DFT results

r²SCAN+rVV10 predicts that Np-237 Mossbauer data on Tl$_{3}$U$_{2}$NpS$_{6}$ (No. 12) has a Np IS vs. NpAl$_{2}$ of 22 mm/s.
r²SCAN+rVV10 gives Np-237 Mossbauer data on Cs$_{2}$RhNp$_{2}$Se$_{6}$ (No. 2) a Np IS vs. NpAl$_{2}$ of 8 mm/s.
DFT-r2SCAN gives Np-237 Mossbauer data on NpCo$_{2}$GeC (No. 63) a Np IS vs. NpAl$_{2}$ of 7 mm/s.
r²SCAN+rVV10 gives the 237Np Mössbauer spectrum of Cs2Sc2NpTe6 (C2/m) a Np IS vs. NpAl$_{2}$ of 4 mm/s.
r²SCAN+rVV10 gives the 237Np Mössbauer spectrum of K3InNp2S6 (C2/m) a Np IS vs. NpAl$_{2}$ of 20 mm/s.
DFT-r2SCAN predicts that the 237Np Mössbauer spectrum of TlNpO2(CO3) (P63/mmc) has a Np IS vs. NpAl$_{2}$ of -17 mm/s.
DFT-r2SCAN predicts that the 237Np Mössbauer spectrum of NpIr2P2 (P4/nmm) has a Np IS vs. NpAl$_{2}$ of 22 mm/s.
r²SCAN+rVV10 predicts that Np-237 Mossbauer data on NaTlNpTe$_{3}$ (No. 11) has a Np IS vs. NpAl$_{2}$ of 5 mm/s.